Calculated properties

At the HSEsol level, monoclinic ZrTa2O7 (zirconium tantalum oxide) (Cm) shows a magnetic moment per formula unit of 0.00 μB.

At the r2SCAN+rVV10 level, orthorhombic Au3I2Cl (Cmme) shows a magnetic moment per formula unit of 0.00 μB.

According to HSE06 hybrid DFT, rhombohedral Mn2FeMoO6 (manganese iron molybdenum oxide) (R3) (remark: doubtful) has a magnetic moment per formula unit of 10.00 μB.

According to r2SCAN meta-GGA, rhombohedral HfZrN2Cl2 (R3m) has a magnetic moment per formula unit of 0.00 μB.

At the HSE06 hybrid DFT level, tetragonal intermetallic Ir4CoAl5 (P4/mmm) (remark: other calculations of this phase find no net moment) shows a magnetic moment per formula unit of 0.86 μB.

According to DFT-LDA, tetragonal intermetallic Mn2CoZn (P4mm) has a magnetic moment per formula unit of 7.61 μB.

At the r2SCAN+rVV10 level, rhombohedral RhPo6Cl3 (R-3c) shows a magnetic moment per formula unit of 0.00 μB.

According to DFT (PBE), orthorhombic MnFeB2 (manganese iron boride) (Pmc2_1) has a magnetic moment per formula unit of 3.26 μB.

According to r2SCAN meta-GGA, cubic intermetallic Ti2PtAl (F-43m) has a magnetic moment per formula unit of 3.0 μB.

According to r2SCAN meta-GGA, trigonal BaMgCdAs2 (barium magnesium cadmium arsenide) (P3m1) has a magnetic moment per formula unit of 0.00 μB.

At the r2SCAN meta-GGA level, orthorhombic tantalum dioxide fluoride (Pmma) shows a magnetic moment per formula unit of 0.00 μB.

At the r2SCAN meta-GGA level, orthorhombic intermetallic Ti2Bi (Cmcm) shows a magnetic moment per formula unit of 0.00 μB.

At the r2SCAN meta-GGA level, hexagonal Ni2SbTe (P-6m2) shows a magnetic moment per formula unit of 0.00 μB.

According to r2SCAN meta-GGA, rhombohedral dirhodium trisulfide (R-3) has a magnetic moment per formula unit of 0.00 μB.

According to r2SCANh, monoclinic SrMo3O10 (strontium molybdenum oxide) (P2_1/c) has a magnetic moment per formula unit of 0.00 μB.

At the r2SCAN meta-GGA level, orthorhombic KMn3O6 (potassium manganese oxide) (Ama2) shows a magnetic moment per formula unit of 0.00 μB.